Calculated properties

- zircon-type scandium vanadate, vanadium antisite on the scandium site, at the chemical potential limit most favorable to the defect: r²SCAN with HSE06 band edges (remark: further charges may be stable) formation energy with the Fermi level at midgap 0.77 eV
- cubic Ga₄As₃P in P4̄3m, vacant arsenic site, at the chemical potential limit most favorable to the defect: r²SCAN with HSE06 band edges formation energy with the Fermi level at midgap 2.81 eV
- KBePO4 in Pna21, interstitial H, in the growth that favours it most: r²SCAN with HSE06 band edges formation energy with the Fermi level at midgap 2.23 eV
- kesterite-type CZTS, fluorine at the sulfur position, at the chemical potential limit most favorable to the defect: r²SCAN with HSE06 band edges (remark: further charges may be stable) formation energy with the Fermi level at midgap 1.25 eV
- orthorhombic BaCuScTe₂Se in Cmcm, tellurium antisite on the selenium site, at the chemical potential limit most favorable to the defect: r²SCAN+rVV10 with HSE06 band edges formation energy with the Fermi level at midgap 0.02 eV
- hexagonal LiMg₂RuH₇ in P6₃/mmc, hydrogen interstitial, atomic chemical potentials pinned by the products of host decomposition: r²SCAN with HSE06 band edges formation energy with the Fermi level at midgap 0.72 eV
- monoclinic GeP in C2/m, C on P's site, site 4i at 0.34 0 0.32, in the growth that favours it most: r²SCAN+rVV10 with HSE06 band edges formation energy with the Fermi level at midgap 2.18 eV
- Bi4V2O11 in Cm, interstitial H, in the growth that favours it most: r²SCAN with HSE06 band edges (remark: further charges may be stable; The perfect crystal gains by a distortion that a defect or a carrier set off in another calculation, so it is probably unstable at 0 K, and these numbers are for the undistorted form) formation energy with the Fermi level at midgap 0.22 eV